Simulation summary

Within DFT-HSE06, RhF4 (Fdd2) is found to have a maximum absolute local magnetic moment on Rh (atomic-sphere integration) of 0.54 μB and a maximum absolute local magnetic moment on F (atomic-sphere integration) of 0.12 μB.
CrSbO₄ (chromium antimonate) (P2₁/c, No. 14) was studied in DFT-HSE06, where its maximum absolute local magnetic moment on Cr (atomic-sphere integration) equals 2.46 μB.
Within DFT-HSE06, FeCs₄O₃ (P-1, No. 2) is found to have a maximum absolute local magnetic moment on Fe (atomic-sphere integration) of 3.26 μB and a maximum absolute local magnetic moment on O (atomic-sphere integration) of 0.13 μB.
CrGaIn₂O₆ (R3, No. 146) was studied in DFT-HSE06, where its maximum absolute local magnetic moment on Cr (atomic-sphere integration) equals 2.47 μB.
Within DFT-HSE06, Ir₃CoSr₄O₁₂ (P-1, No. 2) is found to have a maximum absolute local magnetic moment on Co (atomic-sphere integration) of 2.69 μB, a maximum absolute local magnetic moment on Ir (atomic-sphere integration) of 0.93 μB and a maximum absolute local magnetic moment on O (atomic-sphere integration) of 0.29 μB.
Within DFT-HSE06, C10H6CuN6O8 (P-1) is found to have a maximum absolute local magnetic moment on Cu (atomic-sphere integration) of 0.76 μB.
Sc₆BeBr₁₀ (P-1, No. 2) was studied in DFT-HSE06, where its maximum absolute local magnetic moment on Sc (atomic-sphere integration) equals 0.20 μB.
Within DFT-HSE06, h-holmium manganite (remark: 4f moments left out) is found to have a maximum absolute local magnetic moment on Mn (atomic-sphere integration) of 3.26 μB. In experiments on it, the ordered moment is 3.5 μB (hexagonal, for Mn, 4.2 K).
Within DFT-HSE06, KCoS₂O₈ (P-1, No. 2) is found to have a maximum absolute local magnetic moment on Co (atomic-sphere integration) of 3.14 μB.
Within DFT-HSE06, C₁₃H₁₄CuN₂O₆ (P-1, No. 2) is found to have a maximum absolute local magnetic moment on Cu (atomic-sphere integration) of 0.71 μB.
Within DFT-HSE06, ZnPt2RhO6 (Cmmm) is found to have a maximum absolute local magnetic moment on Rh (atomic-sphere integration) of 0.25 μB.
Within DFT-HSE06, Mn₂MgSi₄O₁₂ (C2, No. 5) is found to have a maximum absolute local magnetic moment on Mn (atomic-sphere integration) of 3.33 μB.